According to r2SCAN, Bi4SnCa4 in P-43n, #218 has a unit cell volume (72 atoms) of 2478 Å³.

According to BEEF-vdW, TaGeSe2 in P6_3/mmc, #194 has a unit cell volume (8 atoms) of 182.8 Å³ and a volume per atom of 22.85 Å³.

According to PBE+D3, zinc-blende GaSb in F-43m has a unit cell volume of 234.8 Å³, a number of formula units Z of 4 and a volume per atom of 29.36 Å³.

According to PBEsol, ScInGa2Al4O12 in P1 has a unit cell volume of 214.0 Å³ and a number of formula units Z of 1.

According to PBEsol, HgSnN2 in R3m has a unit cell volume (hexagonal axes) of 195.0 Å³ and a number of atoms in the cell of 12.

At the GFN1-xTB (tight binding) level, SnSi4C3Ge2 in R3m, #160 shows a unit cell volume (hexagonal axes, Z = 3) of 466.6 Å³ and a volume per atom of 15.55 Å³.

According to PBEsol, SiC in R3m has a unit cell volume (hexagonal axes, Z = 12) of 251.7 Å³.

At the LDA level, Ta2CO in P3m1, #156 shows a unit cell volume (Z = 1) of 52.21 Å³.

At the PBEsol level, ZnMgSe2 in R3m, #160 shows a unit cell volume (hexagonal axes) of 291.1 Å³ and a number of atoms in the cell of 12.

According to r2SCAN, Al5NiHf in P4/mmm, #123 has a unit cell volume of 111.4 Å³ and a number of atoms in the cell of 7.

According to r2SCAN, Zn2Li9 in C2/m, #12 has a unit cell volume (22 atoms) of 383.0 Å³ and a volume per atom of 17.41 Å³.

According to PET-OMat-S (machine-learned potential), SnPd3 in Pmmn, #59 has a unit cell volume (Z = 2) of 131.4 Å³ and a volume per atom of 16.42 Å³.

At the r2SCAN+rVV10 level, K4CsBr5 in Immm, #71 shows a unit cell volume (20 atoms) of 751.2 Å³.

According to PBE, SmPd2Al3 in P6/mmm has a unit cell volume (Z = 1) of 108.7 Å³.

According to r2SCAN+rVV10, In5Cs3F12 in Im-3m, #229 has a unit cell volume of 748.0 Å³ and a number of formula units Z of 2.

According to r2SCAN+U, CrAlHgF5 in C2/c, #15 has a unit cell volume of 543.0 Å³ and a number of atoms in the cell of 32.

At the r2SCAN+rVV10 level, Ba2LiNaCl6 in P2_1/c, #14 shows a unit cell volume of 509.4 Å³, a number of formula units Z of 2 and a volume per atom of 25.47 Å³.

At the PBEsol level, Ag4ReEr in F-43m, #216 shows a unit cell volume of 431.1 Å³ and a number of formula units Z of 4.

According to PBE, Cs3TaTe4 in I-43m has a unit cell volume (Z = 2) of 811.5 Å³.

According to r2SCAN, Rb2TlGaSn4 in Cc has a unit cell volume of 1041 Å³, a number of formula units Z of 4 and a volume per atom of 32.52 Å³.

At the PET-OMAD-S (machine-learned potential) level, CdZnBeS2Se in P2_1, #4 shows a unit cell volume (Z = 2) of 237.2 Å³ and a volume per atom of 19.77 Å³.

According to PBEsol, zinc-blende BP in F-43m, #216 has a unit cell volume of 92.50 Å³ and a number of formula units Z of 4.

At the PBEsol level, Sr2ScAgO6 in Fm-3m shows a unit cell volume of 507.6 Å³ and a number of atoms in the cell of 40.

According to HSE06+D3, In2Te5 in C2/m, #12 has a unit cell volume of 495.6 Å³, a number of formula units Z of 2 and a volume per atom of 35.40 Å³.